When AgZn5C3 (P6mm) is calculated with r2SCAN meta-GGA, the conventional cell volume is 262.3 Å³, the number of formula units Z is 2 and the volume per atom is 14.57 Å³.

We ran r2SCAN meta-GGA on Fe4O5 (Cmcm, No. 63) and found that its conventional cell volume (Z = 4) is 351.4 Å³.

When NiPt3Al (Cmcm, No. 63) is calculated with r2SCAN meta-GGA, the conventional cell volume is 279.0 Å³ and the number of atoms in the cell is 20.

When Tl2HfBr2I4 (C2/m, No. 12) is calculated with HSE06 hybrid DFT, the conventional cell volume is 727.2 Å³, the number of formula units Z is 2 and the volume per atom is 40.40 Å³.

We ran DFT (PBEsol) on ZrPdSi2 (R-3m, No. 166) and found that its conventional cell volume (hexagonal axes, Z = 3) is 190.8 Å³.

We ran r²SCAN+rVV10 on CaGa2Se4 (calcium selenogallate) (I-4, No. 82) and found that its conventional cell volume (14 atoms) is 362.2 Å³.

We ran HSE06 hybrid DFT on CrAu2Pd (P4/mmm) and found that its conventional cell volume is 65.48 Å³ and its number of formula units Z is 1.

When Cs2CuNiF6 (P4/mmm, No. 123) is calculated with PBE+U, the conventional cell volume (Z = 1) is 153.7 Å³.

When ScZrN (P-6m2, No. 187) is calculated with r²SCAN+rVV10, the conventional cell volume (6 atoms) is 94.80 Å³.

When Pt2Te (P63/mmc) is calculated with HSE06 hybrid DFT, the conventional cell volume (Z = 2) is 115.6 Å³ and the volume per atom is 19.26 Å³.

When Rb4BeAsP (R3m, No. 160) is calculated with PET-OMAD-S (machine-learned potential), the conventional cell volume (hexagonal axes, 21 atoms) is 760.4 Å³.

We ran r2SCAN meta-GGA on LiYF4 (Ia-3d) and found that its conventional cell volume (144 atoms) is 1813 Å³.